Computed values

Rh2SnSi [Pmmn] was studied in r2SCAN, where its CIE L* equals 76, its redness (a*) equals -2, its CIE 1976 b* coordinate equals 5 and its chroma C* equals 5.

Sb8Se9 [R-3m] was studied in r²SCAN+rVV10, where its CIE L* equals 81, its redness (a*) equals -1, its CIE 1976 b* coordinate equals -3 and its chroma C* equals 3.

BaAl2Sb2 [R-3m] was studied in r²SCAN+rVV10, where its CIE L* equals 71, its redness (a*) equals -1, its CIE 1976 b* coordinate equals -4 and its chroma C* equals 4.

WTi [Fd3̄m] was studied in r2SCAN, where its CIE L* equals 76, its redness (a*) equals 2, its CIE 1976 b* coordinate equals 3 and its chroma C* equals 3.